SrMnSi2O6 (C2/c, monoclinic), T/K = 600 by r2SCAN+U -> lattice thermal conductivity within one 100 nm grain (a) 2.0 W/(m K), lattice thermal conductivity within one 100 nm grain (b) 1.7 W/(m K), lattice thermal conductivity within one 100 nm grain (c) 3.3 W/(m K)
BaSr2GaO4F (I4/mcm), at 300 K by r²SCAN -> lattice thermal conductivity within one 100 nm grain (a) 2.2 W/(m K), lattice thermal conductivity within one 100 nm grain (b) 2.2 W/(m K), lattice thermal conductivity within one 100 nm grain (c) 2.3 W/(m K)
Cs2Se (Pnma), at 300 K by r2SCAN+rVV10 -> lattice thermal conductivity within one 100 nm grain (a) 0.34 W/(m K), lattice thermal conductivity within one 100 nm grain (b) 0.38 W/(m K), lattice thermal conductivity within one 100 nm grain (c) 0.41 W/(m K)
YOF (Pnma), at 300 K by r²SCAN -> lattice thermal conductivity within one 100 nm grain (a) 3.5 W/(m K), lattice thermal conductivity within one 100 nm grain (b) 7.3 W/(m K), lattice thermal conductivity within one 100 nm grain (c) 7.3 W/(m K)
CoIn2TeO8 (Cmmm, orthorhombic), T/K = 300 by r2SCAN+U -> lattice thermal conductivity within one 100 nm grain (a) 8.1 W/(m K), lattice thermal conductivity within one 100 nm grain (b) 6.2 W/(m K), lattice thermal conductivity within one 100 nm grain (c) 7.4 W/(m K)
In2TeS2 (I4_1md, tetragonal), T/K = 600 by r2SCAN+rVV10 -> lattice thermal conductivity within one 100 nm grain (a) 0.62 W/(m K), lattice thermal conductivity within one 100 nm grain (b) 0.62 W/(m K), lattice thermal conductivity within one 100 nm grain (c) 0.60 W/(m K)
AcOCl (P4/nmm, tetragonal), T/K = 300 by r²SCAN -> lattice thermal conductivity within one 100 nm grain (a) 5.4 W/(m K), lattice thermal conductivity within one 100 nm grain (b) 5.4 W/(m K), lattice thermal conductivity within one 100 nm grain (c) 1.5 W/(m K)
Na3MoO4Cl (P4/nmm), at 300 K by r²SCAN -> lattice thermal conductivity within one 100 nm grain (a) 1.2 W/(m K), lattice thermal conductivity within one 100 nm grain (b) 1.2 W/(m K), lattice thermal conductivity within one 100 nm grain (c) 1.0 W/(m K)
BaCaZnSb2 (Cmc21), at 600 K by r2SCAN+rVV10 -> lattice thermal conductivity within one 100 nm grain (a) 1.1 W/(m K), lattice thermal conductivity within one 100 nm grain (b) 0.81 W/(m K), lattice thermal conductivity within one 100 nm grain (c) 0.65 W/(m K)
La4O4Se2S (Amm2, orthorhombic), T/K = 600 by r²SCAN -> lattice thermal conductivity within one 100 nm grain (a) 2.0 W/(m K), lattice thermal conductivity within one 100 nm grain (b) 2.5 W/(m K), lattice thermal conductivity within one 100 nm grain (c) 0.84 W/(m K)
BiMnWO6 (Cc, monoclinic), T/K = 300 by r2SCAN+U -> lattice thermal conductivity within one 100 nm grain (a) 1.9 W/(m K), lattice thermal conductivity within one 100 nm grain (b) 1.7 W/(m K), lattice thermal conductivity within one 100 nm grain (c) 1.3 W/(m K)
Na4P2S6 (C2/m, monoclinic), T/K = 300 by r²SCAN -> lattice thermal conductivity within one 100 nm grain (a) 1.0 W/(m K), lattice thermal conductivity within one 100 nm grain (b) 1.3 W/(m K), lattice thermal conductivity within one 100 nm grain (c) 1.2 W/(m K)